According to DFT (r2SCAN), hole self-trapping in ferroelectric LiO3Ta (space group R3c) has a trapping energy of 0.79 eV, a level above valence band of 2.25 eV, a distortion energy of 1.46 eV and a hopping barrier of 0.25 eV. According to r2SCAN+rVV10, P4/mmm FePt(001) on Cmce Ba2PdF6(100) (remark: this method failed a lab check: work of separation) has a work of separation of 1.28 J/m². At the DFT (r2SCAN) level, Hf3Re on amorphous Al2O3 (remark: a learned potential made the glass; this method failed a lab check: effective work function on HfO₂) shows an effective work function of 3.645 eV. At the hybrid DFT (HSE06) level, FeO6OsRb (space group P312) shows a sizes of the largest moments within atomic spheres (Fe) of 3.98 μB. According to DFT (r2SCAN), Al3La2Zn (space group Fmmm) has an interband ε2 (0.5 eV) of 31, an interband ε2 (0.75 eV) of 23, an interband ε2 (1 eV) of 22, an interband ε2 (1.25 eV) of 25, an interband ε2 (1.5 eV) of 17 and an interband ε2 (2 eV) of 22. At the DFT (r2SCAN) level, Pt4Rh2W (space group C2/m) shows an electrons per atom (filled shells, W 5d) of 4.7, a band centre from the Fermi level (filled shells, W 5d) of -3.65 eV, an electrons per atom (filled shells, Rh 4d) of 8.2, a band centre from the Fermi level (filled shells, Rh 4d) of -3.03 eV, an electrons per atom (filled shells, Pt 5d) of 8.9 and a band centre from the Fermi level (filled shells, Pt 5d) of -3.82 eV. According to r2SCAN+rVV10, ZnSe (space group P-3m1) has a mean surface energy of the equilibrium shape of 0.13 J/m², a flatness of the equilibrium shape of 1, an elongation of the equilibrium shape of 2.26, a sphericity of the equilibrium shape of 0.80 and a formation energy of a 5 nm particle of -0.557 eV per atom. Measurements on ZnSe (F-43m) find a surface energy of 0.6 J/m² ((110) face, fracture energy, fracture experiments). At the DFT (PBEsol) level, C2GeMg3N6 (space group C2/m) (remark: doubtful: it relaxed to a cell whose proportions differ from the given one's by over 8%) shows a bulk modulus of 82 GPa. At the r2SCAN+rVV10 level, C8H16CuIN2 (space group C222_1) shows a calculated least direct gap of 3.02 eV and a calculated band gap with spin-orbit coupling of 2.99 eV. At the DFT (r2SCAN) level, Sr2Ca6IrAu (space group Fm-3m) shows a permittivity at 633 nm (ε1) of -5.8 and a permittivity at 633 nm (ε2) of 7.7. At the hybrid DFT (HSE06) level, CrS6U2 (space group P2_1/c) shows a calculated band gap of 0.0 eV. According to hybrid DFT (HSE06), AgCu5 (space group P4/mmm) has a lowest optical phonon at the zone centre (negative if imaginary) of 72.91 cm⁻¹. According to DFT (r2SCAN), BrNaO2 (space group P2_1/c) has a mean Bader basin volume (Na) of 9.4 Å³, a mean Bader basin volume (Br) of 22.8 Å³ and a mean Bader basin volume (O) of 17.6 Å³. At the DFT (r2SCAN) level, Na3Pd3In2 (space group P-62m) shows a field gradient Vzz (Na) of -1.37 ×10²¹ V/m², a field gradient's asymmetry (Na) of 0.78, a quadrupole coupling size (Na) of 3.44 MHz, a highest NQR line (Na) of 1.88 MHz, a field gradient Vzz (Pd) of -8.17 ×10²¹ V/m² and a field gradient's asymmetry (Pd) of 0.24. According to r2SCAN+rVV10 shifted to the HSE06 gap, Tl2TiSb2Se6 (space group C2/m) has a refractive index at long wavelengths of 4.08, an electronic permittivity of 16.6, a refractive index at 589 nm of 3.26, a birefringence at long wavelengths of 0.933, a birefringence at 589 nm of 1.607 and an onset of direct absorption at 1 per μm of 1.10 eV. According to r2SCAN+rVV10, FrLiTe (space group P4/nmm) has an energy above hull of 0.0 meV/atom, a density of 5.56 g/cm³ and a formation energy with spin-orbit coupling of -1.224 eV/atom.